First-principles data

| crystal | symmetry | system | method | remark | result | expt. |
|---|---|---|---|---|---|---|
| Li₃ZnSc₈Ni₄ | I4/mmm | - | PBEsol+DMFT | - | electronic heat capacity coefficient γ 29.04 mJ/(mol K²) | - |
| Hf₂TiVTe₈ | C2/m | - | PBEsol+DMFT | - | electronic heat capacity coefficient γ 62.08 mJ/(mol K²) | - |
| ordered Sr₂Ge₀.₅Sn₀.₅ | R3̄m | - | DFT-PBEsol | - | lowest optical phonon at the zone centre (negative if imaginary) 59.98 cm⁻¹; mean linear thermal expansion coefficient at 300 K 15.63 10⁻⁶/K; mean Grüneisen parameter at 300 K 1.251; heat capacity at constant pressure at 300 K 74.73 J/(mol K); entropy at 298.15 K 138.57 J/(mol K) | - |
| α-mercuric sulfide (HgS) | - | - | PET-OMAD-S (machine-learned potential) | - | entropy at 298.15 K 86.32 J/(mol K) | standard entropy = 82.4 J/(mol K) (298 K, red form) |
| NiRhP | P4/nmm | - | DFT (r2SCAN) | - | isochoric heat capacity (50 K) 12.6 J/(mol K); isochoric heat capacity (100 K) 35.4 J/(mol K); isochoric heat capacity (200 K) 58.5 J/(mol K); isochoric heat capacity (298 K) 66.3 J/(mol K); isochoric heat capacity (600 K) 72.6 J/(mol K); isochoric heat capacity (1000 K) 74.1 J/(mol K) | - |
| La₂Rh₃PdAs₄ | P4̄m2 | - | DFT (r2SCAN) | - | energy above hull 18 meV/atom; cohesive energy 5.03 eV/atom; states at Fermi level 0.55 per eV per atom; unenhanced Sommerfeld coefficient 13.0 mJ/(mol K²); density 8.73 g/cm³ | - |
| amorphous Hf54Mg38Sr8 oxynitride with 6% N | - | - | r²SCAN+rVV10 | a learned potential made the glass | vibrational entropy at 300 K 2.39 k_B per atom; zero-point energy 67.1 meV/atom | - |
| SrPt₄Tl | F4̄3m | - | DFT (r2SCAN) | - | energy above hull 0.0 meV/atom; cohesive energy 5.07 eV/atom; states at Fermi level 0.29 per eV per atom; unenhanced Sommerfeld coefficient 4.08 mJ/(mol K²); density 15.43 g/cm³; formation energy with spin-orbit coupling -0.586 eV/atom | - |
| Cr₂Pd₂C | R3̄m | - | DFT (r2SCAN) | - | energy above hull 100 meV/atom; cohesive energy 4.58 eV/atom; states at Fermi level 0.72 per eV per atom; unenhanced Sommerfeld coefficient 8.45 mJ/(mol K²); density 8.92 g/cm³ | - |
| HgCd₂O₃ | Imm2 | - | DFT (r2SCAN) | - | energy above hull 136 meV/atom; cohesive energy 2.71 eV/atom; states at Fermi level 0.015 per eV per atom; unenhanced Sommerfeld coefficient 0.24 mJ/(mol K²); density 7.81 g/cm³; formation energy with spin-orbit coupling -0.849 eV/atom | - |
| CaCrRuP₂ | I4̄m2 | - | DFT (r2SCAN) | - | energy above hull 9 meV/atom; cohesive energy 4.62 eV/atom; states at Fermi level 0.27 per eV per atom; unenhanced Sommerfeld coefficient 3.20 mJ/(mol K²); density 5.30 g/cm³ | - |
| ordered Sr₀.₅Ca₀.₅Zn | Amm2 | - | DFT (r2SCAN) | - | energy above hull 24 meV/atom; cohesive energy 1.92 eV/atom; states at Fermi level 0.77 per eV per atom; unenhanced Sommerfeld coefficient 3.64 mJ/(mol K²); density 3.72 g/cm³ | - |
| K₂Zn₂Si₈O₁₉ | C2 | - | DFT (r2SCAN) | - | vibrational entropy (50 K) 46 J/(mol K); vibrational entropy (100 K) 152 J/(mol K); vibrational entropy (200 K) 363 J/(mol K); vibrational entropy (298 K) 539 J/(mol K); vibrational entropy (600 K) 952 J/(mol K); vibrational entropy (1000 K) 1308 J/(mol K) | - |
| Ti₂AlC MAX phase | P6₃/mmc | - | r²SCAN with the coupling to phonons | - | Sommerfeld coefficient γ in r2SCAN, with any correction for spin-orbit coupling 3.30 mJ/(mol K²) | Sommerfeld coefficient = 4.6 mJ/(mol K²) (MAX phase, low-temperature heat capacity) |
| VRu | - | (110)-oriented film, approx. thickness 13 Å, Pt instead of the outermost Ru | PBEsol+DMFT | - | electronic heat capacity coefficient γ 6.976 mJ/(mol K²) | - |
| HfNbAl₄ | F4̄3m | - | PBEsol+DMFT | - | electronic heat capacity coefficient γ 4.974 mJ/(mol K²) | - |
| Sr₃Pd₅Al₆ | Pmmn | - | DFT (r2SCAN) | - | energy above hull 64 meV/atom; cohesive energy 4.08 eV/atom; states at Fermi level 0.48 per eV per atom; unenhanced Sommerfeld coefficient 16.0 mJ/(mol K²); density 5.45 g/cm³ | - |
| LaYRuPd | F4̄3m | - | PBEsol+DMFT | - | electronic heat capacity coefficient γ 7.028 mJ/(mol K²) | - |
| BaFe(SeO₄)₂ | P1̄ | - | r²SCAN+U | - | vibrational entropy (50 K) 28 J/(mol K); vibrational entropy (100 K) 85 J/(mol K); vibrational entropy (200 K) 190 J/(mol K); vibrational entropy (298 K) 271 J/(mol K); vibrational entropy (600 K) 446 J/(mol K); vibrational entropy (1000 K) 590 J/(mol K) | - |
| Ag₃Hg₂In₃Te₈ | P4̄ | - | r²SCAN+rVV10 | - | vibrational entropy (50 K) 194 J/(mol K); vibrational entropy (100 K) 387 J/(mol K); vibrational entropy (200 K) 635 J/(mol K); vibrational entropy (298 K) 789 J/(mol K); vibrational entropy (600 K) 1066 J/(mol K); vibrational entropy (1000 K) 1269 J/(mol K) | - |
| FrPtTeO₆ | P312 | - | DFT (r2SCAN) | - | energy above hull 6 meV/atom; states at Fermi level 0.09 per eV per atom; unenhanced Sommerfeld coefficient 1.98 mJ/(mol K²); density 6.42 g/cm³; formation energy with spin-orbit coupling -1.021 eV/atom | - |
| CaMo₂O₄ | Fd3̄m | - | r²SCAN+U | - | vibrational entropy (50 K) 8.4 J/(mol K); vibrational entropy (100 K) 31.5 J/(mol K); vibrational entropy (200 K) 86.1 J/(mol K); vibrational entropy (298 K) 135.1 J/(mol K); vibrational entropy (600 K) 241.5 J/(mol K); vibrational entropy (1000 K) 326.9 J/(mol K) | - |
| HfTi₃Sn₂C₂ | P3m1 | - | DFT (r2SCAN) | - | energy above hull 16 meV/atom; cohesive energy 6.06 eV/atom; states at Fermi level 0.44 per eV per atom; unenhanced Sommerfeld coefficient 8.32 mJ/(mol K²); density 7.81 g/cm³; formation energy with spin-orbit coupling -0.793 eV/atom | - |
| Rb₂AcPaTe₄ | P2/m | - | r²SCAN+rVV10 | - | energy above hull 30 meV/atom; cohesive energy 4.23 eV/atom; states at Fermi level 0.29 per eV per atom; unenhanced Sommerfeld coefficient 5.52 mJ/(mol K²); density 5.83 g/cm³; formation energy with spin-orbit coupling -1.418 eV/atom | - |